Ag2Sc2HfS6 in P-31m by r²SCAN + SOC -> valence spin splitting 0.00 meV, valence spin splitting coefficient α 0.00 eV Å, conduction spin splitting 0.00 meV, conduction spin splitting coefficient α 0.00 eV Å
Al2ZnCu4Mn in P4/mmm, neutral aluminum antisite on the manganese site (Al(Mn)), 32-atom cell by PBEsol+DMFT -> largest lasting moment of a d shell in the paramagnet 3.151 μB, largest instantaneous moment of a d shell 3.359 μB
CsGeTaS5 in P-1, +3.6% biaxial strain in the (001) plane by HSE06 -> theoretical smallest direct gap 2.096 eV
Co3Ir3CrV in P-6m2 by r2SCAN (remark: doubtful) -> formation energy -0.20 eV per atom
SnZnCuAgSe4 in I-4, at 300 K by r²SCAN+rVV10 -> lattice thermal conductivity within one 100 nm grain (a) 1.2 W/(m K), lattice thermal conductivity within one 100 nm grain (b) 1.2 W/(m K), lattice thermal conductivity within one 100 nm grain (c) 1.1 W/(m K)
β-GaO2H in Pmn2_1 by r2SCAN -> distance to the next valence band 0.15 eV
Ru5Rh in Amm2 by r2SCAN -> permittivity at 633 nm (ε1) -0.74, permittivity at 633 nm (ε2) 54
BiAc2H3 in C2/m by r²SCAN shifted to the HSE06 gap + SOC -> theoretical onset above band gap 0.30 eV, onset of direct absorption at 10 per μm 1.46 eV, direct absorption at 589 nm 29 per μm, efficiency of an ideal solar cell 0.5 μm thick by direct absorption 21.1 %
AlCuBr4 in P-42c, beryllium incorporated on the aluminum sublattice (Be(Al)), in equilibrium with the phases into which the crystal would decompose by r²SCAN+rVV10 with HSE06 band edges (remark: further charges may be stable) -> formation energy with Fermi level in mid gap -0.04 eV
Sr6Se5 in C2/m by r²SCAN + SOC (remark: The undoped crystal's own electrons and holes change the coefficient by 10 μV/K or more up to 10¹⁸ per cm³ at 300 K, up to 10²⁰ at 600 K and up to 10²⁰ at 900 K, and the second set's often at heavier doping and lower temperature too. Those values, of which some even have their sign reversed, hang on the gap, and on giving electrons and holes the same relaxation time. r2SCAN usually makes a gap too narrow. HSE06 gives these bands a gap of 0.71 eV) -> undoped conductivity over relaxation time (best conducting, 300 K) 0.0022 ×10¹⁸ per Ω m s, undoped conductivity over relaxation time (best conducting, 600 K) 0.34 ×10¹⁸ per Ω m s, undoped conductivity over relaxation time (best conducting, 900 K) 2.0 ×10¹⁸ per Ω m s, undoped conductivity over relaxation time (second, 300 K) 0.0020 ×10¹⁸ per Ω m s, undoped conductivity over relaxation time (second, 600 K) 0.32 ×10¹⁸ per Ω m s, undoped conductivity over relaxation time (second, 900 K) 1.9 ×10¹⁸ per Ω m s
Rh5FeSc2B2 in P4/mbm by r2SCAN -> states at the Fermi level 0.27 per eV per atom
TiMnKS3 in P-1 by r²SCAN shifted to the HSE06 gap -> theoretical onset above band gap 0.14 eV, onset of direct absorption at 10 per μm 1.87 eV, direct absorption at 589 nm 8.3 per μm, efficiency of an ideal solar cell 0.5 μm thick by direct absorption 24.4 %
SnAl2O4F2 in Pnma by HSE06 -> theoretical band gap 5.03 eV
CuIr4Y2Ge3 in P-4m2 by r2SCAN (remark: metallic, and in good metals electrons carry most of the heat) -> bulk over shear modulus 3.82, longitudinal sound speed 4.49 km/s, transverse sound speed 1.98 km/s, mean sound speed 2.23 km/s, Debye temperature 256 K, minimum lattice thermal conductivity 0.70 W/(m K)
MgBi2 in C2/m by Meep, on r²SCAN+rVV10 -> contrast of the mask's dense lines 93.1 %, mask's difference in best focus between two pitches 16.9 nm
Ga2Pd13 in P-1 by r2SCAN -> shear modulus 36 GPa, Young's modulus 101 GPa
defect chalcopyrite Ga2ZnSe4 in I-4, gallium self-interstitial (Ga(i)), in the growth that favours it most by r²SCAN with HSE06 band edges -> formation energy with Fermi level at valence band top (charge +2) -0.39 eV, formation energy with Fermi level at valence band top (charge +1) 0.90 eV, formation energy with Fermi level at valence band top (charge 0) 3.35 eV
alpha-quartz SiO2 in P3_221 by r2SCAN -> powder d 0.24 pm/V, largest d with pump and harmonic polarised alike 0.34 pm/V, Miller ratio 0.090 pm/V
ScCd2SbO6 in P2_1/c by r2SCAN -> shear modulus 85 GPa, Young's modulus 220 GPa
CoSnB2O6 in R-3, at 600 K by r²SCAN+U -> lattice thermal conductivity within one 100 nm grain (a) 5.9 W/(m K), lattice thermal conductivity within one 100 nm grain (b) 5.9 W/(m K), lattice thermal conductivity within one 100 nm grain (c) 4.0 W/(m K)
YAsSe in I4/mmm by HSE06 -> theoretical band gap 0.00 eV
YLaSi in P4/nmm by r2SCAN -> colour CIELAB (L*) 76, colour CIELAB (a*) -4, colour CIELAB (b*) 6, colour CIELAB (C*) 7
VSrCsO4 in P2_1/m by r2SCAN -> nearest neighbours (V–O) 1.70 Å, nearest neighbours (Sr–O) 2.49 Å, nearest neighbours (Cs–O) 3.09 Å
Co3OF5 in P-1 by r²SCAN+U -> formation energy -2.10 eV per atom
KTlCaCl6 in P-31c by r²SCAN+rVV10 -> quadrupole coupling size (Cl) 24.3 MHz, highest NQR line (Cl) 12.4 MHz
CuGa3As2Te2 in P-4m2 by r2SCAN -> formation energy -0.38 eV per atom
CuY3SiSe7 in P6_3 by r2SCAN (remark: signs depend on the cell's orientation) -> second-harmonic coefficient (d33) 9.10 pm/V, second-harmonic coefficient (d31) 2.22 pm/V
rock-salt ZrC, +3% biaxial strain in the (110) plane by PBEsol -> lowest optical phonon at the zone centre (negative if imaginary) 360.1 cm⁻¹
FeCdCl4 in I-4 by r²SCAN+U+rVV10 shifted to the HSE06 gap -> onset of direct absorption at 1 per μm 3.59 eV, theoretical onset above band gap 0.19 eV, onset of direct absorption at 10 per μm 4.92 eV, direct absorption at 589 nm 0.00 per μm, efficiency of an ideal solar cell 0.5 μm thick by direct absorption 0.4 %
FeLaN2 in P3_121 by PBEsol -> theoretical band gap 0.00 eV
TiMoTaC3 in C2 by TPSS -> density of states within about 0.4 eV of the Fermi level 0.394 states/eV per atom
beta-NaFeO2-type SnMgN2, p-type transport by r²SCAN + SOC -> Seebeck coefficient at 300 K (doping 1e+18 per cm³) 540 μV/K, Seebeck coefficient at 300 K (doping 1e+19 per cm³) 344 μV/K, Seebeck coefficient at 300 K (doping 1e+20 per cm³) 171 μV/K, Seebeck coefficient at 300 K (doping 1e+21 per cm³) 90 μV/K